Calculated properties

1. P-4m2 AlInAs2(100) [zincblende (110)] on P63mc InN(11-20): r2SCAN+rVV10 with HSE06 band edges barrier height for holes going from the film to the substrate 1.41 eV, barrier height for electrons going from the substrate to the film 2.12 eV
2. Pd8LuCa7 in #221, spin-orbit: if heavy: the Boltzmann equation for a metal (r2SCAN, scaled by Ziman's formula, with PBEsol's spin-orbit correction) phonon contribution to the resistivity at 77 K from Ziman's formula with the r2SCAN functional and any spin-orbit coupling (SOC) correction 2.03 uOhm cm
3. ordered LaGa0.5Al0.5 in #160: optB86b-vdW+U calculated band-gap energy 0.00 eV
4. BaN in #12: r2SCAN+rVV10 magnetic moment per atom 0.15 μB/atom
5. m-zirconia, nitrogen incorporated on the oxygen sublattice complexed with scandium incorporated on the zirconium sublattice (NO–ScZr): HSE (remark: N_O–Sc_Zr(+4) may not be converged; shallow levels aren't counted) most positive stable charge state 4 e
6. Mg3Cu2Zn2P4 in P-3m1, -1.6% uniaxial strain along [11-20]: HSE calculated band-gap energy 0.00 eV
7. Au4Rh, film with its surfaces parallel to the (101) planes, ≈10-Å-thick layer, film plane {531} in the underlying cubic frame: r²SCAN vacuum work function 5.31 eV
8. Li2CsTeCl in #107: GGA-PBEsol bulk modulus B 14 GPa